GGA-PBEsol run on GaAl2P3 (space group P3m1) finished: volume of the conventional unit cell (6 atoms) = 121.9 Å³, volume per atom = 20.32 Å³
LAK run on Li2HOCl (space group Pnma) finished: volume of the conventional unit cell (Z = 4) = 290.7 Å³
GGA-PBEsol run on RuZr (space group R-3m) finished: volume of the conventional unit cell (hexagonal axes, Z = 3) = 101.3 Å³
GGA-PBEsol run on Pd3Pt2NiSi2Ge (space group Pm) finished: volume of the conventional unit cell (9 atoms) = 124.5 Å³
r2SCAN+rVV10 run on chromium diselenide (space group R3m) finished: volume of the conventional unit cell (hexagonal axes, Z = 3) = 181.8 Å³, volume per atom = 20.20 Å³
HSE06+D3 run on Si2H (space group R-3m) finished: volume of the conventional unit cell (hexagonal axes, Z = 6) = 297.9 Å³
PET-OMATPES (a learned potential that was trained on r2SCAN), at its own relaxed structure and not DFT's run on boron carbide (space group Cm) finished: volume of the conventional unit cell = 216.9 Å³, number of atoms in the cell = 30, volume per atom = 7.230 Å³
r2SCAN+rVV10 run on KHPO3F (space group P21/c) finished: volume of the conventional unit cell = 367.1 Å³, number of atoms in the cell = 28
r2SCAN+D4 run on silicon dioxide (space group Ibam) finished: volume of the conventional unit cell = 454.7 Å³, number of atoms in the cell = 36
vdW-DF3-opt2 run on wurtzite SiGe (space group P63mc) finished: volume of the conventional unit cell = 85.64 Å³, number of formula units Z = 2, volume per atom = 21.41 Å³
PET-OMat-S (machine-learned potential) run on Ca2Mg2Ag3Au5In4 (space group Cm) finished: volume of the conventional unit cell (32 atoms) = 668.7 Å³
DFT-LDA run on A15 V3Au (space group Pm-3n) finished: volume of the conventional unit cell = 108.2 Å³, number of formula units Z = 2
MACE-MPA-0+D3(BJ) (machine-learned potential) run on CsPbFBr2 (space group P4/mmm) finished: volume of the conventional unit cell (Z = 1) = 177.6 Å³
r2SCAN meta-GGA run on V2MnRu2Ir (space group I4/mmm) (remark: not the ground state) finished: volume of the conventional unit cell = 328.3 Å³, number of formula units Z = 4
SCAN+rVV10 run on CuH4WNTe4 (space group I-4) finished: volume of the conventional unit cell (22 atoms) = 451.3 Å³, volume per atom = 20.51 Å³
PET-OMat-S (machine-learned potential) run on Si2GeSn (space group Fmm2) finished: volume of the conventional unit cell = 417.5 Å³, number of formula units Z = 4, volume per atom = 26.09 Å³